First-principles data

rev-vdW-DF2 gives HfSnTaSe6 in #146 a unit cell volume (hexagonal axes) of 678.9 Å³ and a number of atoms in the cell of 27.
r2SCAN gives Fe3Co2Rh in #123 a unit cell volume (6 atoms) of 72.66 Å³.
SevenNet-l3i5 (machine-learned potential) gives Li2F3 in R-3c a unit cell volume (hexagonal axes, Z = 6) of 295.8 Å³ and a volume per atom of 9.860 Å³.
r2SCAN gives CsMn2Bi2 in #12 a unit cell volume (10 atoms) of 340.1 Å³ and a volume per atom of 34.01 Å³.
r2SCAN gives CrMnAu2 in #119 a unit cell volume (Z = 2) of 129.2 Å³.
r2SCAN+rVV10 predicts that Rb2GaSb2 in #62 has a unit cell volume of 1524 Å³, a number of atoms in the cell of 40 and a volume per atom of 38.09 Å³.
PBEsol gives Si4Ge3Sn in Pmm2 a unit cell volume of 184.5 Å³, a number of formula units Z of 1 and a volume per atom of 23.06 Å³.
LDA gives Cu2CdZrTe4 in #39 a unit cell volume (Z = 4) of 924.5 Å³.
r2SCAN predicts that Mg3ScN3 in #148 has a unit cell volume (hexagonal axes, 42 atoms) of 511.6 Å³ and a volume per atom of 12.18 Å³.
LDA predicts that cubic tungsten trioxide has a unit cell volume of 54.27 Å³, a number of atoms in the cell of 4 and a volume per atom of 13.57 Å³.
rSCAN predicts that KNa2P in Fm-3m has a unit cell volume (16 atoms) of 369.2 Å³.
r2SCAN gives Ta2Au in #140 a unit cell volume of 217.6 Å³ and a number of formula units Z of 4.
PBEsol gives S in P3121 a unit cell volume (3 atoms) of 74.27 Å³.
r2SCAN gives AmAgZnP2 in #156 a unit cell volume (5 atoms) of 98.60 Å³.
r2SCAN+rVV10 gives GeOF2 in #36 a unit cell volume of 171.0 Å³, a number of formula units Z of 4 and a volume per atom of 10.69 Å³.
r2SCAN gives Cu2Ga2STe3 in C2 a unit cell volume of 398.5 Å³, a number of formula units Z of 2 and a volume per atom of 24.91 Å³.
MS-B86bl gives Ba4SO3 in #215 a unit cell volume of 239.1 Å³ and a number of formula units Z of 1.
GFN1-xTB (tight binding) gives Ti4AlN4 in I4/m a unit cell volume (Z = 2) of 168.0 Å³.
r2SCAN gives copper metavanadate in #2 a unit cell volume (Z = 1) of 110.4 Å³.
PBEsol gives Zr2V3Pt in #194 a unit cell volume (Z = 2) of 194.1 Å³ and a volume per atom of 16.17 Å³.
r2SCAN predicts that Sc4GaN3 in #194 has a unit cell volume (Z = 2) of 216.5 Å³.
r2SCAN+D4 predicts that HAsO2 in Pc has a unit cell volume of 103.3 Å³, a number of atoms in the cell of 8 and a volume per atom of 12.91 Å³.
r2SCAN+rVV10 gives NbWMoS6 in #8 a unit cell volume of 331.3 Å³ and a number of atoms in the cell of 18.
LDA gives thortveitite-type indium disilicate a unit cell volume of 258.3 Å³, a number of atoms in the cell of 22 and a volume per atom of 11.74 Å³.
r2SCAN+rVV10 predicts that SnMoSe5 in #1 has a unit cell volume of 1396 Å³ and a number of atoms in the cell of 56.
rigid-ion Morse (force field) gives TiSn3O8 in #71 a unit cell volume (24 atoms) of 278.2 Å³ and a volume per atom of 11.59 Å³.
r2SCAN+rVV10 gives LiGa2BrCl6 in #9 a unit cell volume (40 atoms) of 1144 Å³ and a volume per atom of 28.61 Å³.
r2SCAN predicts that Ti2VPt in #40 has a unit cell volume (16 atoms) of 240.7 Å³.
r2SCAN predicts that Rb3Bi3Te2SSe3 in #8 has a unit cell volume of 816.5 Å³ and a number of atoms in the cell of 24.
PET-OMat-S (machine-learned potential) predicts that HgZn5Se6 in #6 has a unit cell volume (12 atoms) of 296.7 Å³.
PBE+D3(BJ) predicts that LiAsBr4 in #12 has a unit cell volume of 314.8 Å³ and a number of formula units Z of 2.
r2SCAN gives Sr2IrCuGa4 in #38 a unit cell volume (Z = 2) of 336.8 Å³.